Computed values

We ran DFT-r2SCAN on In3AlSbP2As (space group No. 46) and found that its unit cell volume is 868.7 Å³ and its number of formula units Z is 4.
We ran DFT-PBEsol on Al2SiO5 (space group No. 63) and found that its unit cell volume (Z = 4) is 297.2 Å³ and its volume per atom is 9.286 Å³.
We ran PET-MAD-S 1.6 (machine-learned potential) on Rh4Zn3Sb (space group No. 139) and found that its unit cell volume (16 atoms) is 226.0 Å³.
We ran r2SCAN+rVV10 on GeOF2 (space group Pnma) and found that its unit cell volume is 178.6 Å³ and its number of atoms in the cell is 16.
When IrPSe (space group R3) is calculated with HSE06+D3, the unit cell volume (hexagonal axes) is 567.0 Å³, the number of formula units Z is 12 and the volume per atom is 15.75 Å³.
When Ni2CuIn (space group No. 225) is calculated with PET-OMat-S (machine-learned potential), the unit cell volume is 213.3 Å³ and the number of formula units Z is 4.
We ran HSE12s on Ga2Al2NSb3 (space group Cm) and found that its unit cell volume (Z = 2) is 368.4 Å³.
When BaBi2HfO6 (space group R3) is calculated with DFT-HSE06, the unit cell volume (hexagonal axes, Z = 3) is 489.5 Å³ and the volume per atom is 16.32 Å³.
We ran DFT-PBEsol on Sc5RuAu4 (space group No. 123) and found that its unit cell volume is 182.4 Å³, its number of atoms in the cell is 10 and its volume per atom is 18.24 Å³.
We ran SevenNet-l3i5 (machine-learned potential) on Rh5Co (space group No. 164) and found that its unit cell volume is 82.81 Å³ and its number of atoms in the cell is 6.
We ran r2SCAN+rVV10 on SrCe(PO4)2 (space group No. 12) and found that its unit cell volume is 337.9 Å³ and its number of atoms in the cell is 24.
When FeCo3Pd2 (space group No. 156) is calculated with PET-OMat-S (machine-learned potential), the unit cell volume (Z = 1) is 76.12 Å³.
We ran AM05 on KO3Br (space group No. 11) and found that its unit cell volume (10 atoms) is 191.0 Å³.
When AlB3N4 (space group No. 6) is calculated with GFN1-xTB (tight binding), the unit cell volume is 64.39 Å³, the number of atoms in the cell is 8 and the volume per atom is 8.049 Å³.
When L12 Pt3In is calculated with DFT-PBE, the unit cell volume (4 atoms) is 66.72 Å³.
When scheelite-type CaMoO4 (space group No. 88) is calculated with DFT-r2SCAN, the unit cell volume (Z = 4) is 310.9 Å³.
We ran DFT-r2SCAN on Lu3Al2F15 (space group R-3c) and found that its unit cell volume (hexagonal axes) is 1769 Å³ and its number of atoms in the cell is 120.
We ran PET-OMat-S (machine-learned potential) on ScRh4Ga3 (space group No. 47) and found that its unit cell volume is 116.8 Å³ and its number of formula units Z is 1.
When FeNi2Al4 (space group No. 139) is calculated with MACE-MPA-0 (machine-learned potential), the unit cell volume (14 atoms) is 185.6 Å³.
When Se2S (space group No. 5) is calculated with r2SCAN+rVV10, the unit cell volume is 156.4 Å³, the number of atoms in the cell is 6 and the volume per atom is 26.06 Å³.
When Ca2MgPbGe2 (space group No. 82) is calculated with DFT-PBEsol, the unit cell volume (Z = 4) is 663.9 Å³ and the volume per atom is 27.66 Å³.
When cubic Laves phase LaPt2 is calculated with DFT-PBE, the unit cell volume is 485.0 Å³ and the number of atoms in the cell is 24.
We ran MACE-MPA-0 (machine-learned potential) on WFeRu6 (space group P4/mmm) (remark: not the ground state) and found that its unit cell volume is 112.7 Å³ and its number of atoms in the cell is 8.
We ran DFT-HSE06 on Ag2CdGeTe4 (space group No. 82) and found that its unit cell volume is 519.4 Å³ and its number of formula units Z is 2.